DFT results

formula & symmetry & case & functional & remark & result \\
\hline
Ca2Ge4AsP3 & Pm & +4.5% [010]/[001] shear strain & rVV10 & - & wavenumber of the lowest-lying optical phonon at the Brillouin zone centre (negative if imaginary) 63.43 cm^-1 \\
Ca3RuN3 & Cmcm & - & DFT (r2SCAN) & - & ΔE_f -0.9 eV per atom \\
Bi2Ir2O7 & Fd-3m & - & DFT (r2SCAN) & - & ΔE_f -1.1 eV per atom \\
CsPtAtO6 & P312 & - & DFT (r2SCAN) & - & electron effective mass m* 4.80 mₑ \\
pseudobrookite-type MgTi2O5 & - & H interstitial (H_i) & hybrid DFT (HSE06) & further charges may be stable & ε(0/+) − E_v 3.92 eV; E_c − ε(0/+) 0.57 eV \\
Mg2Pt3Si & R-3m & - & sX-LDA & - & electronic DOS in a window of about ±0.2 eV centered on the Fermi energy 0.163 states/eV per atom \\
KYMo2O8 & P-3m1 & - & DFT (r2SCAN) & - & ΔE_f -2.6 eV per atom \\
Li6TaTe4I3 & R3 & - & DFT (r2SCAN) & - & bulk modulus 18 GPa \\
Ba2Sc2(B2O5)(BO3)2 & C2/c & H interstitial (H_i), Δμ at the growth limit of lowest defect ΔH_f & r2SCAN with HSE06 band edges & - & E_f(q = +1, E_F = E_VBM) -1.65 eV; E_f(q = -1, E_F = E_VBM) 5.18 eV \\
CaRhIrGe2 & I-4m2 & - & DFT (r2SCAN) & - & principal component of the electric field gradient at the calcium site -2.20 ×10²¹ V/m²; EFG asymmetry parameter η at the Ca site 0.00; Ca quadrupolar coupling constant C_Q (absolute value) 2.17 MHz; highest zero-field quadrupole resonance frequency of the Ca nuclei 0.465 MHz; EFG asymmetry parameter η at the Rh site 0.00 \\
film of fcc Au(110) on tetragonal PbTiO3(210), coincidence cell 2 & - & - & r2SCAN+rVV10 & - & shortest interfacial contact distance 2.17 Å; interfacial dipole 0.375 eV \\
Cu3Ag17 & P1 & - & r2SCAN+rVV10 & - & degree of elongation of the equilibrium particle shape 1.02; Wulff shape flatness 1; fraction of the Wulff shape covered by the predominant {hkl} family 15 %; area-averaged γ of the equilibrium crystal shape (ECS) 1.28 J m⁻²; 5 nm particle formation energy 0.220 eV per atom; particle sphericity from the Wulff construction 0.94 \\
KFeAuI5 & C2/c & - & r2SCAN+U+rVV10 & - & ΔE_f -0.5 eV per atom \\
MnZn3Te4 & P-42m & - & DFT (PBEsol) & - & ΔE_f -0.3 eV per atom \\
Si29As39Te32 glass & - & - & r2SCAN with HSE06's shift & a learned potential made the glass & refractive index at 1550 nm 3.444 \\
Y4SnN3 & P63/mmc & - & DFT (r2SCAN) & - & average volume per atom 18 Å³/atom \\
cubic In2O3 & - & substitutional Ta impurity at the In site (Ta_In), 24d site (0.28, 0, 0.25), growth conditions most favorable to the defect & r2SCAN with HSE06 band edges & further charges may be stable; Its formation energy is below zero at every Fermi level, so either the crystal takes up this defect in bulk, or a competing phase that would limit it isn't listed & E_f(q = +2, E_F = E_VBM) -5.37 eV; E_f(q = +1, E_F = E_VBM) -2.87 eV; E_f(q = 0, E_F = E_VBM) -0.30 eV \\
ZnIn2Te4 & I-4 & - & HSE06 + spin-orbit coupling & - & Seebeck coefficient S (undoped, DOS scattering, 900 K) -679 μV K⁻¹ \\
FeAu2InO6 & C2/c & - & r2SCAN+U shifted to the HSE06 gap & - & n_c(589 nm) 2.26; real part of the refractive index for E ∥ b at 589 nm 2.79; refractive index n at 589 nm for polarisation normal to (100) 2.83 \\
SrHfCu10 & Pmmm & - & DFT (r2SCAN) & - & perceptual lightness L* 81; redness (a*) 2; color parameter b* 6; chroma (C*_ab) 6 \\
C28H22Cl2N4O8Re2 & P-1 & - & hybrid DFT (HSE06) & - & computed smallest valence-to-conduction band separation at the same k-point 3.07 eV; bandgap calculated with spin–orbit coupling (SOC) 2.95 eV; computed E_g^dir (with SOC) 2.98 eV \\
CeAcPa2O8 & I-4m2 & - & DFT (r2SCAN) & - & principal component of the electric field gradient at the actinium site 12.5 ×10²¹ V/m²; EFG asymmetry parameter η at the Ac site 0.17; principal component of the electric field gradient at the oxygen site 1.74 ×10²¹ V/m²; EFG asymmetry parameter η at the O site 0.80; O quadrupolar coupling constant C_Q (absolute value) 1.08 MHz; highest zero-field quadrupole resonance frequency of the O nuclei 0.295 MHz \\
BPS4 & I222 & - & r2SCAN+rVV10 & - & elastic stiffness C11 178 GPa; elastic stiffness C12 -1.7 GPa; elastic stiffness C13 6.1 GPa; elastic stiffness C22 15.7 GPa; elastic stiffness C23 11.6 GPa; elastic stiffness C33 15.1 GPa \\
YCuS2 & P212121 & - & DFT (r2SCAN) & - & strongest IR peak position 197 cm^-1; infrared intensity I_IR of the strongest IR-active phonon 527 km/mol; total infrared intensity 1817 km/mol; max. polar LO freq. 364 cm^-1 \\